- ZnWO4 (space group P2/c): r2SCAN+rVV10 (remark: without LO-TO splitting) maximum zone-center phonon frequency (no LO-TO splitting) 906 cm⁻¹ [experiment: highest zone-centre phonon 906.9 cm⁻¹ (wolframite, 298 K, highest Raman-active mode, Ag; infrared modes not listed, Raman spectroscopy)]